First-principles data

compound; space group; case; functional; migration barrier in all three directions [eV]
GaAlN2; P3m1; Al migration by the interstitial mechanism, charge: 3, path: the easiest that leads in all three directions; r2SCAN on a learned potential's paths; 1.77
6H-ZnS; -; Zn vacancy (Vac_Zn) diffusion, ion charge: 2, path: the easiest that leads in all three directions; r2SCAN on a learned potential's paths; 1.25
2H-YCuO2; -; migration of the Cu interstitial, ion charge: 1, path: the easiest that leads in all three directions; r2SCAN on a learned potential's paths; 3.96
D022 TaAl3; -; migration of the Al interstitial, path: the easiest that leads in all three directions; r2SCAN on a learned potential's paths; 1.84
Cu2MgGeSe4; I-42m; migration of the Cu interstitial, ion charge: 1, path: the easiest that leads in all three directions; r2SCAN on a learned potential's paths; 0.39
Ag2SiS3; P21/c; Ag migration by the vacancy mechanism, charge: 1, path: the easiest that leads in all three directions; r2SCAN on a learned potential's paths; 0.16
GaNbO4; C2/m; Ga vacancy (Vac_Ga) diffusion, ion charge: 3, path: the easiest that leads in all three directions; r2SCAN on a learned potential's paths; 3.76